crystal, space group, system, theory, remark, result, measured
antiperovskite La3InO, -, "+2.25% uniaxial strain along [110], other dimensions held", HSE06, without LO-TO splitting, highest-frequency Γ mode without LO–TO splitting 331 cm^-1, -
barium manganese chromium oxide (BaMnCr2O8), P-3m1, -, HSE06, -, theoretical energy gap 2.73 eV, -
Hf5Sn2, Cmcm, -, r2SCAN+rVV10, -, volumetric mass density 12.10 g cm⁻³; E_compound − E_competing phases 42 meV/atom; E_coh per atom 6.08 eV/atom; density of states at the Fermi energy 0.54 per eV per atom, -
LuGa2N3, Imm2, on the lattice of LuAl2N3, SevenNet-0+D3(BJ) (machine-learned potential), -, min. optical phonon freq. at Γ (imag. as negative) 104.2 cm^-1, -
K2Ag2GeSe4, Fddd, -, HSE06, -, theoretical energy gap 2.03 eV, K2Ag2GeSe4 (orthorhombic): band gap = 2.0 eV
barium palladium copper antimonide (BaPdCuSb2), P4/nmm, -, r²SCAN, -, unscreened Drude ħω_p 3.95 eV; lowest of the three principal unscreened plasma energies 2.77 eV; lowest bulk plasmon energy 12.01 eV; total solar absorptance of an opaque surface 49 %; visible transmittance T_vis at a film thickness of 10 nm 51 %; hyperbolic bandwidth 0.00 eV, -
Ra6Ru3O12Cl2, P-3m1, -, r²SCAN, -, mean atomic volume 20.5 Å^3/atom, -
platinum tantalum fluoride (PtTaF6), C2/m, "-3.6% biaxial strain in the (100) plane, other dimensions held", LDA, -, electronic DOS in a window of about ±0.2 eV centered on the Fermi energy 0.437 states/eV per atom; strain energy per atom 17.85 meV/atom; mean in-plane stress σ∥ (positive = tensile) -6.709 GPa, -
LaCoSn5 intermetallic, P4/mmm, -, r²SCAN, -, Sn 5s PDOS per atom integrated over occupied states 1.5; centre of gravity of the occupied Sn 5s states with respect to the Fermi energy -7.38 eV; Sn 5p PDOS per atom integrated over occupied states 2.5; centre of gravity of the occupied Sn 5p states with respect to the Fermi energy -3.33 eV, -
BTe, Fmm2, -, LDA (VWN), -, theoretical energy gap 1.25 eV, -
rutile MgF2, -, "Sc-on-Mg substitution (ScMg), in the growth that favours it most", r2SCAN with HSE06 band edges, -, formation energy with the Fermi level at midgap -1.79 eV, -
potassium silver chloride (K2AgCl4), P4/mmm, -, r2SCAN+rVV10, -, E_hull 33 meV/atom; E_coh per atom 3.03 eV/atom; volumetric mass density 2.68 g cm⁻³, -